Computed values

InSc$_3$O$_6$ (space group R$\bar{3}$) by r2SCAN → energy of formation -3.30 eV per atom
Sc$_2$AsSe (space group R$\bar{3}$m), (11$\bar{2}$0) facet, 5.7 Å slab by r2SCAN → surface energy 1.27 J/m²
Sn$_3$GeS$_3$Se$_5$ (space group P3m1), neutral Sn antisite on the S site (site 1 of 3), 48-atom simulation cell, with respect to the elemental phases by HSE06 (remark: doubtful: it includes the strain energy of another functional's geometry) → defect formation energy -0.40 eV
GaY$_2$SbO$_7$ (space group Imma) by r2SCAN shifted to the HSE06 gap → onset of direct absorption at 1 per μm 4.78 eV, computed onset above band gap 0.43 eV, onset of direct absorption at 10 per μm 5.59 eV, direct absorption at 589 nm 0.00 per μm, efficiency of an ideal solar cell 0.5 μm thick by direct absorption 0.0 %
Ga$_5$Ni$_3$Zr$_2$ (space group Cmc2$_1$) by r2SCAN → electrons per atom (filled shells, Ga 4p) 2.3, band centre from the Fermi level (filled shells, Ga 4p) -3.49 eV
BeHg$_3$Te$_4$ (space group I$\bar{4}$2m), Te vacancy, growth conditions most conducive to defect formation by r2SCAN+rVV10 with HSE06 band edges (remark: further charges may be stable) → formation energy with Fermi level in mid gap 1.18 eV
ilmenite-type manganese metastannate by r2SCAN+U → field gradient Vzz (Mn) 2.34 ×10²¹ V/m², field gradient's asymmetry (Mn) 0.00, quadrupole coupling size (Mn) 18.7 MHz, highest NQR line (Mn) 5.61 MHz, field gradient Vzz (Sn) 4.26 ×10²¹ V/m², field gradient's asymmetry (Sn) 0.00
ZnRhHf$_2$ (space group P4/mmm) by r2SCAN → plasma frequency 4.46 eV, rms Fermi velocity 5.09 ×10⁵ m/s, resistivity times mean free path 12.9 ×10⁻¹⁶ Ω m², lowest plasma frequency 4.07 eV, highest plasma frequency 4.65 eV, resistivity times mean free path along best axis 12.4 ×10⁻¹⁶ Ω m²
InNi$_2$Nd (space group Pmma) by r2SCAN → reflectance (450 nm) 54 %, reflectance (550 nm) 55 %, reflectance (633 nm) 54 %, reflectance (650 nm) 55 %
Mo$_2$Nb$_3$ (space group Fmmm) by r2SCAN+rVV10+SOC → density of states within about 0.4 eV of the Fermi level 0.820 states/eV per atom
TaN (space group P63/mmc) by r2SCAN → density of states within about 0.2 eV of the Fermi level 0.439 states/eV per atom
PtNa$_2$S$_2$ (space group Immm), (100) facet, 10.6 Å slab by GAM (remark: doubtful) → work function 3.95 eV
Au$_5$Zr (space group C2/m) by r2SCAN → resistivity times mean free path along worst axis 18.9 ×10⁻¹⁶ Ω m²
Ir$_3$VLa$_2$P$_4$ (space group P$\bar{4}$m2) by r2SCAN → log moment slope with log volume 1.01, hydrostatic bulk modulus 158 GPa
I$\bar{4}$2d CuAlTe$_2$(110)/I$\bar{4}$2d CuGaTe$_2$(110) stack by HSE06 (remark: this method missed its lab check) → conduction offset (film less substrate) 0.66 eV
Co$_2$MgLa$_6$ (space group C2/m) by r2SCAN → energy of formation -0.01 eV per atom